Nb<sub>2</sub>Co<sub>6</sub>B (space group Fm-3m) by r²SCAN => G-modulus 106 GPa, E 275 GPa, Poisson's coefficient ν 0.29, crystal density 9.07 g cm⁻³, K 222 GPa, Ranganathan–Ostoja-Starzewski anisotropy index 0.01
dibromodichlorosilane (SiBr<sub>2</sub>Cl<sub>2</sub>) (space group C2/c), (001) facet by r2SCAN+rVV10 => γ<sub>surf</sub> 0.09 J m-2
Sc2PtZn3 (space group Fmmm) by r²SCAN => calculated VBM–CBM gap 0.00 eV
TaMnPt2 (space group I4/mmm) by r²SCAN => magnetic moment 0.00 Bohr magnetons per atom
NaBr·2H<sub>2</sub>O (space group P2<sub>1</sub>/c), Br<sub>i</sub> by r2SCAN+rVV10 with HSE06 band edges => number of unpaired electrons (q = +1) 0.00, number of unpaired electrons (q = 0) 1, number of unpaired electrons (q = -1) 0.00
calcium chloride iodide (CaICl) (space group Pnma) by r2SCAN+rVV10 => unsigned quadrupole coupling constant (QCC) of I 33.2 MHz, I NQR frequency ν<sub>NQR</sub> (highest line) 9.53 MHz, Cl-site V<sub>zz</sub> -2.25 ×10²¹ V/m², Cl-site field-gradient asymmetry parameter 0.37, unsigned quadrupole coupling constant (QCC) of Cl 4.45 MHz, Cl NQR frequency ν<sub>NQR</sub> (highest line) 2.28 MHz
NiSi<sub>0.5</sub>Ge<sub>0.5</sub>(010)/Si<sub>0.5</sub>Ge<sub>0.5</sub>(001) interface with Sn substituted for Ge or Si, impurity sheet density 1.62×10¹⁴ cm⁻² by r²SCAN (remark: an idealized interface; this method failed its lab check) => interface segregation energy with respect to a bulk-like site in Si<sub>0.5</sub>Ge<sub>0.5</sub> -0.37 eV, interface segregation energy with respect to a bulk-like site in NiSi<sub>0.5</sub>Ge<sub>0.5</sub> -0.35 eV, partition energy in NiSi<sub>0.5</sub>Ge<sub>0.5</sub> relative to Si<sub>0.5</sub>Ge<sub>0.5</sub> -0.01 eV, dopant-induced shift of the electron Schottky barrier -0.03 eV
MnAlSi (space group P4/nmm), (100) facet, slab thickness = 9.5 Å by GGA-PBEsol => mean nearest-neighbor separation 2.404 angstrom, geometric slab thickness excluding atomic radii 7.653 angstrom, minimum distance between any two atoms 2.350 angstrom
SrMgPt<sub>2</sub>Al (space group I-4m2) by r²SCAN => interband imaginary permittivity ε″ at 0.5 eV 44, interband imaginary permittivity ε″ at 0.75 eV 38, interband imaginary permittivity ε″ at 1 eV 25, interband imaginary permittivity ε″ at 1.25 eV 24, interband imaginary permittivity ε″ at 1.5 eV 22, interband imaginary permittivity ε″ at 2 eV 13
Sr<sub>3</sub>Sn<sub>2</sub>O<sub>7</sub> (space group I4/mmm) by r²SCAN => conduction-band density-of-states effective mass 0.35 m_0, CB effective density of states at 300 K 5.3e+18 cm^-3, gap to the next-higher conduction band 2.05 eV, hole effective mass 1.9 m_0, density-of-states mass m<sub>d</sub>* for holes 3.2 m_0, N<sub>v</sub> at 300 K 1.5e+20 cm^-3
MoPd<sub>2</sub> (space group R-3m), (0001) facet, slab thickness = 20.2 Å by r²SCAN => workfunction 4.17 eV
In3Ga2P4As (space group Imm2), -1.5% biaxial strain in the (001) plane by SevenNet-0 (machine-learned potential) => mean atomic volume 24.2 Å³/atom
VPd<sub>2</sub>Cu<sub>2</sub> (space group C2/m) by r²SCAN => average Bader charge of V 1.22 e, average Bader charge of Pd -0.56 e, average Bader charge of Cu -0.05 e
Sc2S3 (space group Fddd), Hf on Sc's site, site 16g at 0.12 0.12 0.04, in the growth that favours it most by r2SCAN with HSE06 band edges (remark: further charges may be stable) => E<sub>f</sub>(q = +1, E<sub>F</sub> = E<sub>VBM</sub>) -1.93 eV, E<sub>f</sub>(q = 0, E<sub>F</sub> = E<sub>VBM</sub>) 0.04 eV
RbNaPtF<sub>6</sub> (space group P312), neutral F<sub>i</sub>, periodic cell with 27 atoms by r²SCAN => net spin magnetisation per cell 1 Bohr magnetons, highest spin moment of any atom 0.283 Bohr magnetons
KCuTeBr<sub>6</sub> (space group C2) by r2SCAN+rVV10 => m<sub>e</sub>* along b 1.9 m_0, electron mass 19° off the [10−1] direction 2.1 m_0, electron mass 21° off the [101] direction 5.1 m_0